Computed values

1. W2SSe3 (P-3m1): PBE+D3(BJ) unit cell volume (12 atoms) 230.8 Å³
2. W2HfO8 (C2/m): HSE06 volume of the conventional unit cell 374.4 Å³, number of atoms in the cell 22
3. ScCl3 (Pm-3m): LDA unit cell volume (Z = 1) 115.0 Å³
4. SnMg2CaCl8 (P2/m): r2SCAN+rVV10 unit cell volume (12 atoms) 298.1 Å³
5. YGaInP3 (P6_3mc): PBEsol cell volume V 302.7 Å³, number of atoms in the cell 12
6. Cs2HfF6 (P-3m1): PBE unit-cell volume (Z = 1) 189.8 Å³
7. Pb5In7 (Pmm2): HSE06 cell volume V 344.9 Å³, number of formula units Z 1, volume per atom 28.74 Å³
8. PtGeS2Se (C2/m): optB88-vdW unit-cell volume (Z = 4) 464.1 Å³
9. Cu9O10 (P-1): r2SCAN+U+rVV10 volume of the unit cell (Z = 1) 198.5 Å³
10. MoRb2I2Cl4 (I4/mmm): r2SCAN+U+rVV10 conventional cell volume 583.0 Å³, number of formula units Z 2
11. In6P4AsSb (P3m1): PBEsol unit cell volume 325.5 Å³, number of formula units Z 1
12. Zn4SSe2Te (R3m): PET-MAD-S 1.6 (machine-learned potential) unit cell volume (hexagonal axes) 559.4 Å³, number of formula units Z 3, volume per atom 23.31 Å³
13. Hf2N2O (Cmc21): MACE-MPA-0 (machine-learned potential) (remark: doubtful: it relaxed to a cell whose proportions differ from the given one's by over 8%) volume of the conventional unit cell (Z = 4) 350.7 Å³
14. Pb4Si3C (P3m1): HSE06 unit cell volume (Z = 1) 213.7 Å³
15. BaCrCl4 (I4/mcm): r2SCAN+U+rVV10 volume of the conventional unit cell 673.0 Å³, number of atoms in the cell 24
16. Ga2BAs3 (Imm2): PBEsol volume of the unit cell (Z = 2) 230.9 Å³
17. Fe2P (P-62m): RPBE unit cell volume 102.1 Å³, number of atoms in the cell 9, volume per atom 11.35 Å³
18. In2IrSr (Cmcm): MACE-MPA-0 (machine-learned potential) cell volume 397.8 Å³, number of atoms in the cell 16
19. GaTl2RbF6 (Fm-3m): r²SCAN unit cell volume 726.0 Å³, number of formula units Z 4
20. ZnSrLiNaAs2 (P3m1): r2SCAN+rVV10 unit-cell volume (6 atoms) 123.4 Å³, volume per atom 20.56 Å³
21. Nb4MoWC2N4 (Cm): PET-MAD-S 1.6 (machine-learned potential) unit cell volume 259.8 Å³, number of formula units Z 2
22. Al2Mn5K3Ge2O18 (P1): r²SCAN unit cell volume 408.9 Å³, number of formula units Z 1, volume per atom 13.63 Å³
23. ZnSi2PN5 (P2_1): r²SCAN unit cell volume 191.0 Å³, number of formula units Z 2
24. OsSeTe (Pmn2_1): PBE unit cell volume 127.5 Å³, number of formula units Z 2